Computed values

| crystal | symmetry | method | enthalpy of formation [eV atom⁻¹] | expt. |
|---|---|---|---|---|
| MgCdO2 | R3m | DFT-PBEsol | -1.79 | - |
| Mn5Sb2 | Ibam, orthorhombic | DFT (r2SCAN) | -0.10 | - |
| Cu2SrSiSe4 | I222, orthorhombic | DFT (r2SCAN) | -0.84 | - |
| Cu2P | Fm-3m | DFT (r2SCAN) | -0.12 | - |
| L12 Pd3Mn | - | PET-OMat-S (machine-learned potential) | -0.25 | - |
| ilmenite cobalt(II) titanate | - | r2SCAN+U | -2.51 | formation enthalpy -1207 kJ/mol (298 K) |
| Mn3(PO4)2 | P-1 | r2SCAN+U | -2.41 | Mn3(PO4)2 (phase not stated): formation enthalpy -771 kcal/mol (298 K) |
| Sc3Zr5Ti | P-62m | DFT-PBEsol | 0.00 | - |